formula & space group & system & method & result & expt. \\
\hline
MnBe$_{12}$ & No. 139 & - & DFT-r2SCAN & energy above hull (E$_{hull}$) 9 meV/atom; cohesive energy 3.81 eV/atom; density of states at the Fermi level 0.18 per eV per atom; unenhanced Sommerfeld coefficient γ 5.5 mJ/(mol K²); density 2.53 g/cc & density = 2.4 g/cm³ (298 K) \\
PdAl$_{2}$ with 3/7 of the Pd sublattice occupied by Ag and 1/14 of the Al sublattice by Bi & - & - & DFT-r2SCAN & relative formation volume ΔV$_{f}$/V$_{elements}$ 8.76 %; formation energy (E$_{form}$) -0.324 eV/atom; energy relative to the lowest-energy decomposition products 0.069 eV/atom & - \\
NiRu$_{3}$Sb$_{8}$ & No. 10 & - & DFT-r2SCAN & energy above hull (E$_{hull}$) 25 meV/atom; cohesive energy 3.90 eV/atom; density of states at the Fermi level 0.27 per eV per atom; unenhanced Sommerfeld coefficient γ 7.7 mJ/(mol K²); density 8.62 g/cc; SOC-corrected formation energy -0.238 eV/atom & - \\
CaCo$_{3}$B & No. 221 & - & PBEsol+DMFT & electronic specific heat coefficient 75.35 mJ/(mol K²) & - \\
C15b HfNi$_{5}$ & - & - & r²SCAN, harmonic & r2SCAN ratio of the top to the bottom of the first phonon gap (1 if gapless) 1.1; E$_{ZPE}$ (r2SCAN) 34.8 meV/atom; r2SCAN vibrational entropy at 298 K 186.6 J/(mol K) & - \\
LaMgAu4Al2 & R-3m & - & DFT-r2SCAN & energy above hull (E$_{hull}$) 77 meV/atom; cohesive energy 3.97 eV/atom; density of states at the Fermi level 0.41 per eV per atom; unenhanced Sommerfeld coefficient γ 7.68 mJ/(mol K²); density 10.63 g/cc; SOC-corrected formation energy -0.670 eV/atom & - \\
Pd$_{12}$AlSn$_{3}$ & No. 123 & - & DFT-r2SCAN & energy above hull (E$_{hull}$) 18 meV/atom; cohesive energy 4.43 eV/atom; density of states at the Fermi level 0.53 per eV per atom; unenhanced Sommerfeld coefficient γ 19.8 mJ/(mol K²); density 11.01 g/cc; SOC-corrected formation energy -0.515 eV/atom & - \\
CrGa & No. 166 & - & DFT-r2SCAN & energy above hull (E$_{hull}$) 59 meV/atom; cohesive energy 3.23 eV/atom; density of states at the Fermi level 0.34 per eV per atom; unenhanced Sommerfeld coefficient γ 1.58 mJ/(mol K²); density 6.78 g/cc & - \\
Y$_{2}$ScCu$_{3}$Ga$_{4}$ & No. 115 & - & DFT-r2SCAN & energy above hull (E$_{hull}$) 94 meV/atom; cohesive energy 4.02 eV/atom; density of states at the Fermi level 0.49 per eV per atom; unenhanced Sommerfeld coefficient γ 11.5 mJ/(mol K²); density 6.33 g/cc & - \\
La₂HfRuAs₂O₂ & P4̄m2 & - & PBEsol+DMFT & electronic specific heat coefficient 7.160 mJ/(mol K²) & - \\
Rh$_{2}$Cu$_{3}$ & No. 166 & same cell size and shape as Au$_{2}$Cu$_{3}$ & PBEsol+DMFT & electronic specific heat coefficient 33.255 mJ/(mol K²) & - \\
BaSrCa$_{2}$Pd & No. 123 & - & DFT-r2SCAN & energy above hull (E$_{hull}$) 58 meV/atom; cohesive energy 2.70 eV/atom; density of states at the Fermi level 0.66 per eV per atom; unenhanced Sommerfeld coefficient γ 7.80 mJ/(mol K²); density 3.22 g/cc & - \\
SrIn$_{2}$As$_{2}$ & No. 194 & - & r²SCAN+rVV10 & molar heat capacity at constant volume at 50 K 51.0 J/(mol K); molar heat capacity at constant volume at 100 K 92.5 J/(mol K); molar heat capacity at constant volume at 200 K 115.0 J/(mol K); molar heat capacity at constant volume at 298 K 120.0 J/(mol K); molar heat capacity at constant volume at 600 K 123.5 J/(mol K); molar heat capacity at constant volume at 1000 K 124.5 J/(mol K) & - \\
LaNiBi$_{2}$ & No. 129 & - & r²SCAN+rVV10 & energy above hull (E$_{hull}$) 25 meV/atom; cohesive energy 4.20 eV/atom; density of states at the Fermi level 0.73 per eV per atom; unenhanced Sommerfeld coefficient γ 6.88 mJ/(mol K²); density 9.88 g/cc; SOC-corrected formation energy -0.622 eV/atom & - \\
ordered GeSe$_{0.875}$S$_{0.125}$ & No. 2 & - & self-consistent phonons (a learned potential corrected by r²SCAN+rVV10, on DFT's structure as the potential relaxed it when warm) & lowest temperature of dynamical stability from SCPH with an r2SCAN-corrected MLIP 0.0 K; anharmonicity measure σ^A at 300 K without zero-point motion (SCPH, r2SCAN-corrected potential) 0.23; SCPH static frequency of the lowest cell-doubling phonon at 300 K with an r2SCAN-corrected MLIP 22 cm-1; static ω(Γ) of the lowest optical branch at T = 300 K (SCPH, ML potential corrected to r2SCAN) 33 cm-1; minimum static SCPH frequency in the supercell at 300 K with a machine-learned potential corrected to r2SCAN 22 cm-1; SCPH vibrational entropy S$_{vib}$ at 300 K (r2SCAN-corrected potential) 78.0 J/(mol K) & - \\
CaCu$_{3}$MnRu$_{3}$O$_{12}$ & No. 148 & - & r²SCAN+U & energy above hull (E$_{hull}$) 17 meV/atom; density of states at the Fermi level 0.33 per eV per atom; unenhanced Sommerfeld coefficient γ 15.4 mJ/(mol K²); density 6.34 g/cc & - \\
Ca$_{2}$NiN$_{2}$ & No. 12 & - & DFT-r2SCAN & energy above hull (E$_{hull}$) 121 meV/atom; cohesive energy 4.41 eV/atom; density of states at the Fermi level 0.07 per eV per atom; unenhanced Sommerfeld coefficient γ 0.85 mJ/(mol K²); density 3.68 g/cc & - \\
ScZr$_{6}$N$_{8}$ & No. 225 & - & DFT-r2SCAN & entropy of lattice vibrations at 50 K 10 J/(mol K); entropy of lattice vibrations at 100 K 52 J/(mol K); entropy of lattice vibrations at 200 K 164 J/(mol K); entropy of lattice vibrations at 298 K 266 J/(mol K); entropy of lattice vibrations at 600 K 492 J/(mol K); entropy of lattice vibrations at 1000 K 675 J/(mol K) & - \\
ordered W$_{0.5}$Mo$_{0.5}$ & No. 227 & - & DFT-r2SCAN & energy above hull (E$_{hull}$) 7 meV/atom; cohesive energy 6.80 eV/atom; density of states at the Fermi level 0.51 per eV per atom; unenhanced Sommerfeld coefficient γ 1.19 mJ/(mol K²); density 14.72 g/cc; SOC-corrected formation energy 0.008 eV/atom & - \\
Sr$_{3}$Pd$_{7}$Pt$_{2}$ & No. 166 & - & DFT-r2SCAN & energy above hull (E$_{hull}$) 69 meV/atom; cohesive energy 4.33 eV/atom; density of states at the Fermi level 0.92 per eV per atom; unenhanced Sommerfeld coefficient γ 26.2 mJ/(mol K²); density 9.97 g/cc; SOC-corrected formation energy -0.535 eV/atom & - \\
titanium tritelluride (TiTe$_{3}$) & No. 11 & - & r²SCAN+rVV10 & energy above hull (E$_{hull}$) 40 meV/atom; cohesive energy 3.69 eV/atom; density of states at the Fermi level 0.34 per eV per atom; unenhanced Sommerfeld coefficient γ 3.20 mJ/(mol K²); density 6.56 g/cc; SOC-corrected formation energy -0.581 eV/atom & - \\
VHfTaS$_{6}$ & No. 148 & R-3-ordered, unlike-pair fraction 0% & PBEsol+DMFT & electronic specific heat coefficient 30.132 mJ/(mol K²) & - \\
terbium nickel germanide (TbNi₂Ge₂) & #139 & - & DFT-r2SCAN & molar heat capacity at constant volume at 50 K 39.5 J/(mol K); molar heat capacity at constant volume at 100 K 80.5 J/(mol K); molar heat capacity at constant volume at 200 K 109.5 J/(mol K); molar heat capacity at constant volume at 298 K 117.5 J/(mol K); molar heat capacity at constant volume at 600 K 123.0 J/(mol K); molar heat capacity at constant volume at 1000 K 124.0 J/(mol K) & - \\
L10 titanium aluminide (TiAl) & - & - & DFT-PBEsol & min. optical phonon freq. at Γ (imag. as negative) 271.5 cm-1; mean linear thermal expansivity at 300 K 9.225 ppm/°C; thermodynamic Grüneisen parameter γ$_{th}$ at 300 K 1.390; C$_{P}$(T = 300 K) 46.12 J/(mol K); entropy at 298.15 K 48.24 J/(mol K) & TiAl (δ): standard entropy = 52.3 J/(mol K) (298 K); TiAl (γ, P4/mmm): linear thermal expansion coefficient = 11 10⁻⁶/K (polycrystal, 300 K) \\